Calculated properties

r²SCAN run on KNaLi4O3 (I4mm) finished: volume of the unit cell (Z = 2) = 191.0 Å³
GGA-PBE run on CdZnSSe (Pmm2) finished: volume of the unit cell = 98.88 Å³, number of atoms in the cell = 4
r²SCAN run on Mn3Sn2 (R-3m) (remark: not the ground state; doubtful) finished: volume of the unit cell (hexagonal axes, Z = 6) = 573.0 Å³, volume per atom = 19.10 Å³
r²SCAN run on GdYCu2O2S2 (P4mm) finished: volume of the unit cell = 122.4 Å³, number of atoms in the cell = 8, volume per atom = 15.30 Å³
r²SCAN+rVV10 run on orthorhombic NiSi (Pnma) finished: volume of the unit cell = 94.56 Å³, number of atoms in the cell = 8
PET-OMAD-S (machine-learned potential) run on MgCd5S3Te3 (P3m1) finished: volume of the unit cell = 347.9 Å³, number of atoms in the cell = 12
GGA-PBEsol run on Zn3P2 (Pn-3m) finished: volume of the unit cell (10 atoms) = 177.5 Å³, volume per atom = 17.75 Å³
r²SCAN run on Hg7Se2Te5 (Cm) finished: volume of the unit cell = 946.1 Å³, number of formula units Z = 2
GGA-PBEsol run on LaTiNbO6 (P-31c) finished: volume of the unit cell (Z = 2) = 239.3 Å³
r²SCAN+rVV10 run on cubic K2SnCl6 (Fm-3m) finished: volume of the unit cell (Z = 4) = 965.2 Å³, volume per atom = 26.81 Å³
r²SCAN run on LiTa3O8 (C2/c) finished: volume of the unit cell (Z = 4) = 550.1 Å³, volume per atom = 11.46 Å³
LAK run on Al4PAs3 (Cm) finished: volume of the unit cell = 365.1 Å³, number of formula units Z = 2, volume per atom = 22.82 Å³
r²SCAN+D3(BJ) run on Sc5ZrAu4 (P4/mmm) finished: volume of the unit cell = 198.7 Å³, number of atoms in the cell = 10
GGA-PBEsol run on AlInGa2As3Sb (Amm2) finished: volume of the unit cell = 408.8 Å³, number of formula units Z = 2
LDA run on NiGa2P3 (Cm) finished: volume of the unit cell = 438.0 Å³, number of atoms in the cell = 24, volume per atom = 18.25 Å³
LDA run on Hf4CO3 (P4/mmm) finished: volume of the unit cell = 90.45 Å³, number of formula units Z = 1, volume per atom = 11.31 Å³